According to r2SCAN+rVV10, C10H18MnN2O8 in P21/c has an isochoric molar heat capacity at 50 K of 101 J/(mol K), an isochoric molar heat capacity at 100 K of 203 J/(mol K), an isochoric molar heat capacity at 200 K of 316 J/(mol K), an isochoric molar heat capacity at 298 K of 402 J/(mol K), an isochoric molar heat capacity at 600 K of 604 J/(mol K) and an isochoric molar heat capacity at 1000 K of 753 J/(mol K). According to r2SCAN+U, manganite (MnO2H) has an isochoric molar heat capacity at 50 K of 5.2 J/(mol K), an isochoric molar heat capacity at 100 K of 19.2 J/(mol K), an isochoric molar heat capacity at 200 K of 44.4 J/(mol K), an isochoric molar heat capacity at 298 K of 59.2 J/(mol K), an isochoric molar heat capacity at 600 K of 79.2 J/(mol K) and an isochoric molar heat capacity at 1000 K of 88.8 J/(mol K). As measured, it has a heat capacity of 64.8 J/(mol K) (manganite, 293 to 325 K). At the r2SCAN level, YZnSn in P63/mmc shows an isochoric molar heat capacity at 50 K of 28.5 J/(mol K), an isochoric molar heat capacity at 100 K of 54.9 J/(mol K), an isochoric molar heat capacity at 200 K of 68.7 J/(mol K), an isochoric molar heat capacity at 298 K of 72.0 J/(mol K), an isochoric molar heat capacity at 600 K of 74.1 J/(mol K) and an isochoric molar heat capacity at 1000 K of 74.7 J/(mol K). According to r2SCAN, LaSr2SbO6 in P21/c, no. 14 has an isochoric molar heat capacity at 50 K of 45 J/(mol K), an isochoric molar heat capacity at 100 K of 103 J/(mol K), an isochoric molar heat capacity at 200 K of 173 J/(mol K), an isochoric molar heat capacity at 298 K of 205 J/(mol K), an isochoric molar heat capacity at 600 K of 236 J/(mol K) and an isochoric molar heat capacity at 1000 K of 244 J/(mol K). According to r2SCAN+rVV10, SCl2 in P212121, no. 19 has an isochoric molar heat capacity at 50 K of 30.6 J/(mol K), an isochoric molar heat capacity at 100 K of 48.0 J/(mol K), an isochoric molar heat capacity at 200 K of 61.8 J/(mol K), an isochoric molar heat capacity at 298 K of 67.5 J/(mol K), an isochoric molar heat capacity at 600 K of 72.6 J/(mol K) and an isochoric molar heat capacity at 1000 K of 74.1 J/(mol K). At the r2SCAN level, Mg3N2 in R-3c shows an isochoric molar heat capacity at 50 K of 4.5 J/(mol K), an isochoric molar heat capacity at 100 K of 25.5 J/(mol K), an isochoric molar heat capacity at 200 K of 69.5 J/(mol K), an isochoric molar heat capacity at 298 K of 93.0 J/(mol K), an isochoric molar heat capacity at 600 K of 115.5 J/(mol K) and an isochoric molar heat capacity at 1000 K of 121.0 J/(mol K). Measurements on Mg3N2 (Ia-3) find a heat capacity of 104.6 J/(mol K) (298 K). At the r2SCAN+rVV10 level, Ca3PCl3 perovskite shows an isochoric molar heat capacity at 50 K of 46.9 J/(mol K), an isochoric molar heat capacity at 100 K of 107.1 J/(mol K), an isochoric molar heat capacity at 200 K of 151.2 J/(mol K), an isochoric molar heat capacity at 298 K of 163.1 J/(mol K), an isochoric molar heat capacity at 600 K of 171.5 J/(mol K) and an isochoric molar heat capacity at 1000 K of 173.6 J/(mol K). At the r2SCAN level, Sr4MgFe2O6S2 in P-4m2 shows an isochoric molar heat capacity at 50 K of 58 J/(mol K), an isochoric molar heat capacity at 100 K of 164 J/(mol K), an isochoric molar heat capacity at 200 K of 274 J/(mol K), an isochoric molar heat capacity at 298 K of 320 J/(mol K), an isochoric molar heat capacity at 600 K of 358 J/(mol K) and an isochoric molar heat capacity at 1000 K of 369 J/(mol K). According to r2SCAN, GeSi3 in P-4m2 has an isochoric molar heat capacity at 50 K of 12.8 J/(mol K), an isochoric molar heat capacity at 100 K of 35.2 J/(mol K), an isochoric molar heat capacity at 200 K of 67.2 J/(mol K), an isochoric molar heat capacity at 298 K of 82.0 J/(mol K), an isochoric molar heat capacity at 600 K of 94.8 J/(mol K) and an isochoric molar heat capacity at 1000 K of 98.0 J/(mol K). At the r2SCAN level, WGdO4Br in P-1, no. 2 shows an isochoric molar heat capacity at 50 K of 44.1 J/(mol K), an isochoric molar heat capacity at 100 K of 84.0 J/(mol K), an isochoric molar heat capacity at 200 K of 121.8 J/(mol K), an isochoric molar heat capacity at 298 K of 139.3 J/(mol K), an isochoric molar heat capacity at 600 K of 161.7 J/(mol K) and an isochoric molar heat capacity at 1000 K of 169.4 J/(mol K). At the r2SCAN+rVV10 level, Ba2OBr2 in Ibam, no. 72 shows an isochoric molar heat capacity at 50 K of 62.5 J/(mol K), an isochoric molar heat capacity at 100 K of 92.5 J/(mol K), an isochoric molar heat capacity at 200 K of 112.0 J/(mol K), an isochoric molar heat capacity at 298 K of 118.5 J/(mol K), an isochoric molar heat capacity at 600 K of 123.0 J/(mol K) and an isochoric molar heat capacity at 1000 K of 124.0 J/(mol K). According to r2SCAN, BaSCNCl in P21/m, no. 11 has an isochoric molar heat capacity at 50 K of 39.0 J/(mol K), an isochoric molar heat capacity at 100 K of 71.0 J/(mol K), an isochoric molar heat capacity at 200 K of 92.5 J/(mol K), an isochoric molar heat capacity at 298 K of 102.0 J/(mol K), an isochoric molar heat capacity at 600 K of 113.0 J/(mol K) and an isochoric molar heat capacity at 1000 K of 118.5 J/(mol K). At the r2SCAN+rVV10 level, PbO in Pmn21, no. 31 shows an isochoric molar heat capacity at 50 K of 17.4 J/(mol K), an isochoric molar heat capacity at 100 K of 28.2 J/(mol K), an isochoric molar heat capacity at 200 K of 40.0 J/(mol K), an isochoric molar heat capacity at 298 K of 44.6 J/(mol K), an isochoric molar heat capacity at 600 K of 48.4 J/(mol K) and an isochoric molar heat capacity at 1000 K of 49.4 J/(mol K). Experimentally, PbO (phase not stated) has a heat capacity of 45.77 J/(mol K) (298 K). According to r2SCAN, InAlRuO6 in P-31c has an isochoric molar heat capacity at 50 K of 17.1 J/(mol K), an isochoric molar heat capacity at 100 K of 54.9 J/(mol K), an isochoric molar heat capacity at 200 K of 122.4 J/(mol K), an isochoric molar heat capacity at 298 K of 162.9 J/(mol K), an isochoric molar heat capacity at 600 K of 205.2 J/(mol K) and an isochoric molar heat capacity at 1000 K of 216.9 J/(mol K). According to r2SCAN, CoP in Pnma has an isochoric molar heat capacity at 50 K of 4.2 J/(mol K), an isochoric molar heat capacity at 100 K of 18.0 J/(mol K), an isochoric molar heat capacity at 200 K of 36.0 J/(mol K), an isochoric molar heat capacity at 298 K of 42.8 J/(mol K), an isochoric molar heat capacity at 600 K of 48.0 J/(mol K) and an isochoric molar heat capacity at 1000 K of 49.2 J/(mol K). At the r2SCAN+U level, MoInZnO4 in Imma, no. 74 shows an isochoric molar heat capacity at 50 K of 20.3 J/(mol K), an isochoric molar heat capacity at 100 K of 55.3 J/(mol K), an isochoric molar heat capacity at 200 K of 109.2 J/(mol K), an isochoric molar heat capacity at 298 K of 137.2 J/(mol K), an isochoric molar heat capacity at 600 K of 163.8 J/(mol K) and an isochoric molar heat capacity at 1000 K of 170.8 J/(mol K). According to r2SCAN+U, FeV2O6 in C2/m has an isochoric molar heat capacity at 50 K of 21.6 J/(mol K), an isochoric molar heat capacity at 100 K of 67.5 J/(mol K), an isochoric molar heat capacity at 200 K of 129.6 J/(mol K), an isochoric molar heat capacity at 298 K of 163.8 J/(mol K), an isochoric molar heat capacity at 600 K of 203.4 J/(mol K) and an isochoric molar heat capacity at 1000 K of 216.0 J/(mol K). At the r2SCAN level, Y3FrF10 in Fm-3m, no. 225 shows an isochoric molar heat capacity at 50 K of 56 J/(mol K), an isochoric molar heat capacity at 100 K of 154 J/(mol K), an isochoric molar heat capacity at 200 K of 266 J/(mol K), an isochoric molar heat capacity at 298 K of 307 J/(mol K), an isochoric molar heat capacity at 600 K of 337 J/(mol K) and an isochoric molar heat capacity at 1000 K of 344 J/(mol K). According to r2SCAN, HfTi3N4 in Pm-3m has an isochoric molar heat capacity at 50 K of 15.2 J/(mol K), an isochoric molar heat capacity at 100 K of 56.8 J/(mol K), an isochoric molar heat capacity at 200 K of 118.4 J/(mol K), an isochoric molar heat capacity at 298 K of 152.0 J/(mol K), an isochoric molar heat capacity at 600 K of 184.8 J/(mol K) and an isochoric molar heat capacity at 1000 K of 194.4 J/(mol K). According to r2SCAN, Ba2CuO6H6 in P21/c, no. 14 has an isochoric molar heat capacity at 50 K of 51 J/(mol K), an isochoric molar heat capacity at 100 K of 114 J/(mol K), an isochoric molar heat capacity at 200 K of 189 J/(mol K), an isochoric molar heat capacity at 298 K of 231 J/(mol K), an isochoric molar heat capacity at 600 K of 290 J/(mol K) and an isochoric molar heat capacity at 1000 K of 318 J/(mol K). At the r2SCAN level, spinel Al2ZnS4 shows an isochoric molar heat capacity at 50 K of 20.3 J/(mol K), an isochoric molar heat capacity at 100 K of 68.6 J/(mol K), an isochoric molar heat capacity at 200 K of 128.8 J/(mol K), an isochoric molar heat capacity at 298 K of 151.2 J/(mol K), an isochoric molar heat capacity at 600 K of 168.0 J/(mol K) and an isochoric molar heat capacity at 1000 K of 172.2 J/(mol K). According to r2SCAN, Mo2Ta2C3 in C2/m, no. 12 has an isochoric molar heat capacity at 50 K of 25.2 J/(mol K), an isochoric molar heat capacity at 100 K of 65.1 J/(mol K), an isochoric molar heat capacity at 200 K of 105.0 J/(mol K), an isochoric molar heat capacity at 298 K of 130.2 J/(mol K), an isochoric molar heat capacity at 600 K of 160.3 J/(mol K) and an isochoric molar heat capacity at 1000 K of 169.4 J/(mol K). At the r2SCAN level, CdS2O7 in P21/c, no. 14 shows an isochoric molar heat capacity at 50 K of 42 J/(mol K), an isochoric molar heat capacity at 100 K of 80 J/(mol K), an isochoric molar heat capacity at 200 K of 128 J/(mol K), an isochoric molar heat capacity at 298 K of 161 J/(mol K), an isochoric molar heat capacity at 600 K of 212 J/(mol K) and an isochoric molar heat capacity at 1000 K of 233 J/(mol K). According to r2SCAN, Cu2LuSi2 in I4/mmm, no. 139 has an isochoric molar heat capacity at 50 K of 30.0 J/(mol K), an isochoric molar heat capacity at 100 K of 66.0 J/(mol K), an isochoric molar heat capacity at 200 K of 100.0 J/(mol K), an isochoric molar heat capacity at 298 K of 112.0 J/(mol K), an isochoric molar heat capacity at 600 K of 121.0 J/(mol K) and an isochoric molar heat capacity at 1000 K of 123.5 J/(mol K). At the r2SCAN+rVV10 level, AlC4N2H4Br3 in C2/c, no. 15 shows an isochoric molar heat capacity at 50 K of 60 J/(mol K), an isochoric molar heat capacity at 100 K of 99 J/(mol K), an isochoric molar heat capacity at 200 K of 143 J/(mol K), an isochoric molar heat capacity at 298 K of 176 J/(mol K), an isochoric molar heat capacity at 600 K of 248 J/(mol K) and an isochoric molar heat capacity at 1000 K of 291 J/(mol K). At the r2SCAN+rVV10 level, SnTeSe in C2/m shows an isochoric molar heat capacity at 50 K of 34.5 J/(mol K), an isochoric molar heat capacity at 100 K of 58.8 J/(mol K), an isochoric molar heat capacity at 200 K of 70.2 J/(mol K), an isochoric molar heat capacity at 298 K of 72.6 J/(mol K), an isochoric molar heat capacity at 600 K of 74.4 J/(mol K) and an isochoric molar heat capacity at 1000 K of 74.7 J/(mol K). At the r2SCAN+U level, MnLaO4 in P21/c, no. 14 shows an isochoric molar heat capacity at 50 K of 23.4 J/(mol K), an isochoric molar heat capacity at 100 K of 57.0 J/(mol K), an isochoric molar heat capacity at 200 K of 95.4 J/(mol K), an isochoric molar heat capacity at 298 K of 114.6 J/(mol K), an isochoric molar heat capacity at 600 K of 137.4 J/(mol K) and an isochoric molar heat capacity at 1000 K of 145.2 J/(mol K). At the r2SCAN level, ordered Mg0.25Zn0.75Se in P-43m, no. 215 shows an isochoric molar heat capacity at 50 K of 16.0 J/(mol K), an isochoric molar heat capacity at 100 K of 32.0 J/(mol K), an isochoric molar heat capacity at 200 K of 43.8 J/(mol K), an isochoric molar heat capacity at 298 K of 47.0 J/(mol K), an isochoric molar heat capacity at 600 K of 49.2 J/(mol K) and an isochoric molar heat capacity at 1000 K of 49.6 J/(mol K). According to r2SCAN+U, SrFe3(PO4)3 in Imma has an isochoric molar heat capacity at 50 K of 44 J/(mol K), an isochoric molar heat capacity at 100 K of 131 J/(mol K), an isochoric molar heat capacity at 200 K of 251 J/(mol K), an isochoric molar heat capacity at 298 K of 319 J/(mol K), an isochoric molar heat capacity at 600 K of 414 J/(mol K) and an isochoric molar heat capacity at 1000 K of 450 J/(mol K). At the r2SCAN level, Mo2NaK3O8 in C2/c, no. 15 shows an isochoric molar heat capacity at 50 K of 94 J/(mol K), an isochoric molar heat capacity at 100 K of 174 J/(mol K), an isochoric molar heat capacity at 200 K of 245 J/(mol K), an isochoric molar heat capacity at 298 K of 279 J/(mol K), an isochoric molar heat capacity at 600 K of 323 J/(mol K) and an isochoric molar heat capacity at 1000 K of 339 J/(mol K). According to r2SCAN+U, Tl2Ni(SO4)2·6H2O in P21/c, no. 14 has an isochoric molar heat capacity at 50 K of 118 J/(mol K), an isochoric molar heat capacity at 100 K of 208 J/(mol K), an isochoric molar heat capacity at 200 K of 329 J/(mol K), an isochoric molar heat capacity at 298 K of 415 J/(mol K), an isochoric molar heat capacity at 600 K of 561 J/(mol K) and an isochoric molar heat capacity at 1000 K of 642 J/(mol K). At the r2SCAN level, γ-WO3 shows an isochoric molar heat capacity at 50 K of 11.2 J/(mol K), an isochoric molar heat capacity at 100 K of 30.8 J/(mol K), an isochoric molar heat capacity at 200 K of 58.0 J/(mol K), an isochoric molar heat capacity at 298 K of 72.4 J/(mol K), an isochoric molar heat capacity at 600 K of 90.0 J/(mol K) and an isochoric molar heat capacity at 1000 K of 96.0 J/(mol K). In the lab, it shows a heat capacity of 73.8 J/(mol K) (298 K).